Simulation summary

r²SCAN+rVV10 predicts that CoAsS (P213) has a unit cell volume of 170.0 Å³ and a number of formula units Z of 4.

HSE predicts that RbLaO2 (R-3m) has a cell volume (hexagonal axes, 12 atoms) of 236.9 Å³.

MACE-MPA-0 (machine-learned potential) predicts that orthorhombic TaWSi (Ima2, No. 46) has a unit-cell volume (12 atoms) of 180.2 Å³.

r²SCAN+U predicts that hexagonal WO3 (P63cm, No. 185) has a volume of the conventional unit cell (24 atoms) of 362.4 Å³.

r²SCAN gives TiN a cell volume (8 atoms) of 75.76 Å³.

PET-OMAD-S (machine-learned potential) predicts that CuS2 (Pa-3) has a unit cell volume (Z = 4) of 185.7 Å³ and a volume per atom of 15.48 Å³.

MACE-MPA-0 (machine-learned potential) predicts that tetragonal AlAuNi (I-4m2, No. 119) has a volume of the unit cell of 102.2 Å³, a number of formula units Z of 2 and a volume per atom of 17.03 Å³.

r²SCAN gives tetragonal RuLaCa2Sr (P4/mmm, No. 123) a cell volume V (Z = 1) of 181.2 Å³.

r²SCAN gives monoclinic Th2SiO6 (C2/c, No. 15) a volume of the conventional unit cell of 461.2 Å³, a number of formula units Z of 4 and a volume per atom of 12.81 Å³.

r²SCAN+rVV10 predicts that monoclinic K3Si2F11 (C2/m, No. 12) has a conventional cell volume of 874.2 Å³, a number of formula units Z of 4 and a volume per atom of 13.66 Å³.

SevenNet-l3i5 (machine-learned potential) gives hexagonal MnSe (P63/mmc, No. 194) (remark: not the ground state) a conventional cell volume (4 atoms) of 76.68 Å³.

GGA-PBEsol predicts that orthorhombic Ag6Sc3Y (Amm2, No. 38) has a volume of the unit cell (Z = 2) of 387.2 Å³ and a volume per atom of 19.36 Å³.

GGA-PBEsol gives hexagonal V2Zr (P63/mmc, No. 194) a conventional cell volume of 190.8 Å³ and a number of formula units Z of 4.

r²SCAN predicts that tetragonal ZnLi5N4 (P4/m, No. 83) has a unit-cell volume (10 atoms) of 83.70 Å³ and a volume per atom of 8.370 Å³.

r²SCAN predicts that orthorhombic Al3Au2CuTi2Hf (Amm2, No. 38) has a conventional cell volume of 298.6 Å³, a number of atoms in the cell of 18 and a volume per atom of 16.59 Å³.

r²SCAN gives orthorhombic GaMgCa (Pnma, No. 62) a unit cell volume of 292.4 Å³ and a number of formula units Z of 4.

GGA-PBEsol predicts that rhombohedral SnCdSe (R3m, No. 160) has a cell volume (hexagonal axes, Z = 3) of 267.0 Å³.

GGA-PBEsol gives orthorhombic TiHfPb2O6 (Pmm2, No. 25) a unit-cell volume of 133.1 Å³, a number of formula units Z of 1 and a volume per atom of 13.31 Å³.

MS0 predicts that cubic MnRbCsI6 (F-43m, No. 216) has a unit cell volume of 1540 Å³ and a number of atoms in the cell of 36.

DFT-LDA gives wurtzite GaAs (P63mc, No. 186) a unit cell volume (Z = 2) of 88.76 Å³.

EAM (force field) predicts that trigonal Al3PtTa2 (P3m1, No. 156) (remark: doubtful: it relaxed to a cell whose proportions differ from the given one's by over 8%) has a unit cell volume of 98.87 Å³, a number of formula units Z of 1 and a volume per atom of 16.48 Å³.

r²SCAN predicts that hexagonal FeNbB (P-62m, No. 189) has a volume of the unit cell of 100.1 Å³, a number of atoms in the cell of 9 and a volume per atom of 11.12 Å³.

PET-OMAD-S (machine-learned potential) predicts that hexagonal LuTaS2 (P-6m2, No. 187) has a unit cell volume (Z = 1) of 81.13 Å³.

r²SCAN+rVV10 predicts that rhombohedral Sn3RhF3 (R-3c, No. 167) has a volume of the unit cell (hexagonal axes, Z = 6) of 785.8 Å³ and a volume per atom of 18.71 Å³.

GGA-PBEsol gives cubic Cu3Ti5 (Im-3m, No. 229) a cell volume V of 230.6 Å³ and a number of formula units Z of 2.

DFT-LDA gives NiSn3 (P63/m) a unit cell volume (8 atoms) of 166.2 Å³ and a volume per atom of 20.78 Å³.

rev-vdW-DF2 predicts that rhombohedral GeSb2Se2Te2 (R3m, No. 160) has a volume of the unit cell (hexagonal axes, Z = 3) of 597.8 Å³ and a volume per atom of 28.47 Å³.

GGA-PBE predicts that SrBeSi (P63/mmc) has a conventional cell volume (6 atoms) of 129.2 Å³.

AM05 gives hexagonal SnLu4N2S (P-6m2, No. 187) a volume of the unit cell of 138.1 Å³ and a number of formula units Z of 1.

vdW-DF3-opt2 predicts that InSb2Se4Br (C2/m) has a volume of the conventional unit cell of 879.7 Å³, a number of atoms in the cell of 32 and a volume per atom of 27.49 Å³.

SCAN+rVV10 gives tetragonal W2B (I4/mcm, No. 140) a volume of the conventional unit cell (Z = 4) of 144.9 Å³.

optB88-vdW predicts that Sr3Ti2RuO9 (P-3m1) has a unit-cell volume of 183.1 Å³ and a number of atoms in the cell of 15.